Computed values

MoSr$_3$LiO$_6$ [#15] / r²SCAN+U / quadrupole coupling size (Mo): 3.25 MHz / highest NQR line (Mo): 0.961 MHz
Au$_6$Cu$_2$Pd [#12] / r2SCAN / quadrupole coupling size (Cu): 4.40 MHz / highest NQR line (Cu): 2.22 MHz
ThLi$_8$O$_6$ [#148] / r2SCAN / quadrupole coupling size (O): 1.64 MHz / highest NQR line (O): 0.486 MHz
GaGeF5 [Immm] / r2SCAN / quadrupole coupling size (Ge): 26.2 MHz / highest NQR line (Ge): 4.15 MHz
CuSbOSe [#39] / r2SCAN / quadrupole coupling size (Sb): 273 MHz / highest NQR line (Sb): 81.2 MHz / field gradient Vzz (O): 8.56 ×10²¹ V/m² / field gradient's asymmetry (O): 0.66 / quadrupole coupling size (O): 5.30 MHz / highest NQR line (O): 1.48 MHz
Zn$_4$Mg$_5$Ca$_2$ [#71] / r2SCAN / quadrupole coupling size (Zn): 7.64 MHz / highest NQR line (Zn): 2.08 MHz
Zn$_2$Pt$_3$Sc [#123] / r2SCAN / quadrupole coupling size (Zn): 2.07 MHz / highest NQR line (Zn): 0.621 MHz
SrAu4Zn2 [I4/mmm] / r2SCAN / quadrupole coupling size (Zn): 0.907 MHz / highest NQR line (Zn): 0.272 MHz
orthorhombic BaCaZr<sub>2</sub>O<sub>6</sub> [Imm2] / r2SCAN / quadrupole coupling size (Ca): 1.10 MHz / highest NQR line (Ca): 0.234 MHz / field gradient Vzz (Zr): -1.05 ×10²¹ V/m² / field gradient's asymmetry (Zr): 0.39 / quadrupole coupling size (Zr): 4.48 MHz / highest NQR line (Zr): 1.31 MHz
ZnCo$_2$Ti [#123] / r2SCAN / quadrupole coupling size (Co): 20.4 MHz / highest NQR line (Co): 4.37 MHz / field gradient Vzz (Zn): -1.49 ×10²¹ V/m² / field gradient's asymmetry (Zn): 0.00 / quadrupole coupling size (Zn): 4.39 MHz / highest NQR line (Zn): 1.32 MHz
CsAlF4 [P-62m] / r2SCAN / quadrupole coupling size (Al): 6.48 MHz / highest NQR line (Al): 1.92 MHz
BaRh2Zn [R3m] / r2SCAN / quadrupole coupling size (Zn): 32.4 MHz / highest NQR line (Zn): 9.72 MHz
MoV$_3$Zr$_2$ [#166] / r2SCAN / quadrupole coupling size (V): 2.96 MHz / highest NQR line (V): 0.626 MHz / field gradient Vzz (Mo): 13.2 ×10²¹ V/m² / field gradient's asymmetry (Mo): 0.01 / quadrupole coupling size (Mo): 7.02 MHz / highest NQR line (Mo): 2.10 MHz
GaZn$_2$Ir$_5$B$_2$ [#127] / r2SCAN / quadrupole coupling size (Ga): 17.1 MHz / highest NQR line (Ga): 8.57 MHz / field gradient Vzz (B): 0.42 ×10²¹ V/m² / quadrupole coupling size (B): 0.408 MHz / highest NQR line (B): 0.205 MHz
GaMg$_2$SbO$_6$ [#146] / r2SCAN / quadrupole coupling size (Sb): 19.8 MHz / highest NQR line (Sb): 5.95 MHz
C$_{16}$H$_{12}$CoN$_6$S$_2$ [#15] / r²SCAN+rVV10 / quadrupole coupling size (S): 35.5 MHz / highest NQR line (S): 17.8 MHz